| compound | space group | system | experimental value | theory | remark | result |
|---|---|---|---|---|---|---|
| CuMgSi | No. 44 | - | - | r²SCAN | - | imaginary dielectric function ε2 (interband only) at 0.5 eV 14; imaginary dielectric function ε2 (interband only) at 0.75 eV 18; imaginary dielectric function ε2 (interband only) at 1 eV 15; imaginary dielectric function ε2 (interband only) at 1.25 eV 11; imaginary dielectric function ε2 (interband only) at 1.5 eV 15; imaginary dielectric function ε2 (interband only) at 2 eV 22 |
| Ta2CaO6 | No. 26 | - | Ta2CaO6 (phase not stated): band gap 4.0 eV | r²SCAN | - | calculated band gap Eg 3.5 eV |
| Ti2Zn | Cmcm | - | - | r²SCAN | - | small-sphere absorption in water over the 400–700 nm range 15 μm²/μm³; small-sphere absorption in water over the 700–1350 nm range 4.4 μm²/μm³ |
| ordered Hf0.75Zr0.25O2 | No. 121 | Co_Hf, Wyckoff position 4d (0, 0.5, 0.25) | - | r2SCAN with HSE06 band edges | further charges may be stable | ε(-/2-) − Ev 2.39 eV; Ec − ε(-/2-) 3.77 eV; ε(2-/3-) − Ev 5.35 eV |
| RbBF4 | No. 63 | - | - | r2SCAN + SOC | - | valence-band spin-splitting energy 0.00 meV; α (VB spin splitting) 0.00 eV Å; SOC-induced conduction-band spin splitting 0.00 meV; spin-splitting parameter α of the conduction band 0.00 eV Å |
| MgCsH3 | No. 166 | - | - | r²SCAN | - | average energy required to remove all H2 1.12 eV per molecule; theoretical weight loss on complete H2 release 1.89 % |
| Ba2Mn2OSe2F2 | I4/mmm | - | - | r²SCAN | - | E_above_hull 0.0 meV atom⁻¹; cohesive energy 4.82 eV per atom; crystal density 5.54 g/cm3 |
| GaZn3Au4 | No. 139 | - | - | r²SCAN | - | hyperbolic bandwidth 0.00 eV; interband ε2 averaged over 800–2500 nm 31 |
| Pt4La3 | No. 148 | - | - | linear response in r2SCAN | - | λep (r2SCAN) 0.47 |
| SnPt2Zr | No. 131 | - | - | r2SCAN+SOC | - | calculated band gap Eg 0.0 eV |
| CaMn(CO3)2 | R-3 | at 300 K | - | r2SCAN+U | - | κL,a 4.8 W m⁻¹ K⁻¹; b-axis lattice thermal conductivity 4.8 W m⁻¹ K⁻¹; lattice thermal conductivity along the c axis 4.3 W m⁻¹ K⁻¹ |
| CuIrHf4 | No. 123 | - | - | r²SCAN | - | elastic tensor component C11 220 GPa; elastic tensor component C12 112 GPa; elastic tensor component C13 116 GPa; elastic tensor component C33 193 GPa; elastic tensor component C44 79.3 GPa; elastic tensor component C66 65.5 GPa |
| Ag2CuSb | P4/mmm | - | - | r²SCAN | - | wavelength at the reflectance minimum 690 nm; reflectance at the local minimum of the reflection spectrum 48 % |
| ZrO2/crystalline HfMoC2 interface | - | - | - | r²SCAN | a learned potential made the glass; this method failed its lab check | EWF 3.965 eV |
| CrB-type SrGe | - | - | - | r2SCAN + SOC | The undoped crystal's own electrons and holes change the coefficient by 10 μV/K or more up to 10²¹ per cm³ at 300 K, up to 10²¹ at 600 K and up to 10²¹ at 900 K, and the second set's often at heavier doping and lower temperature too. Those values, of which some even have their sign reversed, hang on the overlap, and on giving electrons and holes the same relaxation time. r2SCAN can close a real gap | Seebeck tensor component Scc at 300 K without doping -3 μV/K; Seebeck tensor component Scc at 600 K without doping -11 μV/K; Seebeck tensor component Scc at 900 K without doping -23 μV/K |
| RuGa5O4 | No. 111 | - | - | r²SCAN | - | net magnetization 0.0 Bohr magnetons per atom |
| AlAuTm | No. 62 | - | - | r²SCAN | - | electronic DOS at the Fermi energy 0.47 per eV per atom |
| MgTeF6 | No. 148 | - | - | r²SCAN | - | formation enthalpy -2.7 eV per atom |
| CuOsF6 | P-31c | - | - | r2SCAN+U | - | formation enthalpy -1.9 eV per atom |
| La2Ag2O2TeSe | P4mm | - | - | r²SCAN | signs depend on the cell's orientation | piezoelectric stress constant (e15) 0.08 C/m²; piezoelectric stress constant (e31) 0.00 C/m²; piezoelectric stress constant (e33) 0.09 C/m² |
| NH4NaPO3F·H2O | No. 7 | holes | - | r2SCAN + SOC | The holes are so heavy that they may hop rather than move in bands, which the calculation assumes | 600 K Seebeck coefficient when doped to 1e+18 carriers per cubic centimeter 814 μV/K; 600 K Seebeck coefficient when doped to 1e+19 carriers per cubic centimeter 616 μV/K; 600 K Seebeck coefficient when doped to 1e+20 carriers per cubic centimeter 417 μV/K; 600 K Seebeck coefficient when doped to 1e+21 carriers per cubic centimeter 215 μV/K |
| amorphous W63Ir37 | - | - | - | r²SCAN | a learned potential made the glass; some cells are partly ordered; this method failed its lab check | thermal conductivity κ at 100 K 2.13 W m⁻¹ K⁻¹; thermal conductivity κ at 150 K 3.01 W m⁻¹ K⁻¹; thermal conductivity κ at 200 K 3.84 W m⁻¹ K⁻¹; thermal conductivity κ at 250 K 4.66 W m⁻¹ K⁻¹; thermal conductivity κ at 400 K 7.13 W m⁻¹ K⁻¹; thermal conductivity κ at 500 K 8.80 W m⁻¹ K⁻¹ |
| NpPbLiCl6 | No. 163 | - | - | r2SCAN+rVV10 | - | E_above_hull 80 meV atom⁻¹; cohesive energy 3.95 eV per atom; crystal density 4.46 g/cm3; formation energy E_f calculated with spin–orbit coupling (SOC) -1.944 eV per atom |
| WO3 | No. 109 | (101)-oriented surface | - | r2SCAN+U | may be polar | surface energy per unit area 1.7 J/m² |